First-principles data

* Sc3RuGa2Zn3 (P-62m, #189): r²SCAN+SOC cell volume V (9 atoms) 155.5 Å³, volume per atom 17.27 Å³
* Zr2NbNi2 (Immm, #71): PET-OMat-S (machine-learned potential) unit cell volume (Z = 2) 174.5 Å³, volume per atom 17.45 Å³
* Si2CGe (P3m1, #156): GFN1-xTB (tight binding) unit cell volume 264.1 Å³, number of atoms in the cell 16, volume per atom 16.51 Å³
* Ge2SbSeBr2 (P-3m1, #164): HSE06+D3 unit cell volume (Z = 2) 320.0 Å³, volume per atom 26.67 Å³
* PdAu3In6 (P3m1, #156): MACE-MPA-0 (machine-learned potential) conventional cell volume 238.4 Å³, number of formula units Z 1, volume per atom 23.84 Å³
* Rb2PdSSe (Cm, #8): r2SCAN meta-GGA volume of the conventional unit cell 1123 Å³, number of formula units Z 8
* Zr3Mn3Co3SiGe2 (Imm2, #44): DFT (PBEsol) unit cell volume 314.5 Å³, number of atoms in the cell 24
* lillianite (Pb3Bi2S6): BEEF-vdW volume of the unit cell 1203 Å³, number of atoms in the cell 44
* YLu5Ru4Ni2 (I4/mmm, #139): PET-OMat-S (machine-learned potential) unit cell volume (Z = 2) 443.2 Å³
* PbAl2ZrO6 (P4/mmm): DFT (PBEsol) cell volume V 101.9 Å³, number of formula units Z 1
* Zr2Pt2Se7Te (P3m1, #156): r²SCAN+D3(BJ) unit-cell volume 287.5 Å³, number of formula units Z 1
* Zr3NbGa2C2 (P-6m2, #187): r2SCAN meta-GGA unit cell volume 260.5 Å³, number of formula units Z 2
* Ca2NbSnO6 (I4/m, #87): DFT (PBEsol) volume of the conventional unit cell (20 atoms) 256.6 Å³
* TiTeSe2S2 (P-1, #2): r²SCAN+D3(BJ) unit cell volume (Z = 2) 282.4 Å³
* B1 LaN: r2SCAN meta-GGA cell volume 149.3 Å³, number of atoms in the cell 8
* Ba4Sm2Cu5TaO14 (P4/mbm, #127): r2SCAN meta-GGA volume of the unit cell (Z = 2) 729.6 Å³